DFT results

With r²SCAN, we obtain for ScTiNb in P4/nmm a cell volume V (Z = 2) of 121.9 Å³.
With r²SCAN, we obtain for Hf4SeS in Amm2 a cell volume V (12 atoms) of 241.4 Å³.
Calculations on Ir2AuBe3 in P4/mmm with r²SCAN yield a cell volume V (Z = 1) of 68.76 Å³ and a volume per atom of 11.46 Å³.
With PBEsol, we obtain for Al2S3 in Cc a cell volume V of 425.6 Å³, a number of atoms in the cell of 20 and a volume per atom of 21.28 Å³.